First-principles data

Compound  Symmetry  Theory  Remark  Result
monoclinic AlTlPAs  No. 9  HSE06 hybrid DFT  -  volume of the conventional unit cell (16 atoms) 396.8 Å³
monoclinic HfBa₂Se₄  No. 11  MACE-MPA-0+D3(BJ) (machine-learned potential)  -  unit cell volume 459.3 Å³; number of atoms in the cell 14; volume per atom 32.81 Å³
rhombohedral Ta₂CSe₂  No. 166  optB86b-vdW  -  unit cell volume (hexagonal axes, 15 atoms) 259.5 Å³
tetragonal InAu₄Sc₅  No. 123  r2SCAN meta-GGA  -  unit cell volume (Z = 1) 200.0 Å³; volume per atom 20.00 Å³
orthorhombic SnAu₂Te₃  No. 36  r²SCAN+rVV10  doubtful: the cells may differ in a second way, such as a distortion that only some of them made, so their differences needn't come from the stated change  cell volume (24 atoms) 768.1 Å³
Ra2TeF2  I4/mmm  r²SCAN+rVV10  -  volume of the conventional unit cell (10 atoms) 286.2 Å³
tetragonal Bi₂PbTlCs  No. 119  r²SCAN+rVV10  -  unit cell volume (10 atoms) 390.9 Å³
trigonal GeP₂O₆F₂  No. 147  r²SCAN+D3(BJ)  -  cell volume 129.8 Å³; number of formula units Z 1